According to DFT-r2SCAN, barium calcium gallium oxide (BaCaGa$_4$O$_8$) (P$\bar{3}$1m) has an electron band mass of 0.37 m₀.
According to r²SCAN+rVV10, C$_5$H$_6$OS (P2$_1$2$_1$2$_1$) has an electron band mass of 3.10 m₀.
According to r²SCAN+D3(BJ), C$_{16}$H$_6$Cl$_2$N$_4$ (P2$_1$/c) (2 GPa) has an electron band mass of 1.88 m₀.
According to r²SCAN+rVV10, C16H6O8Zn2 (C2/c) has an electron band mass of 8.00 m₀.